AsLa2Sb in P4/mmm was studied in PET-OMat-S (machine-learned potential), where its cell volume equals 130.0 Å³ and its number of formula units Z equals 1.
CrFeV4 in P4/mmm was studied in BEEF-vdW, where its unit cell volume equals 74.94 Å³ and its number of formula units Z equals 1.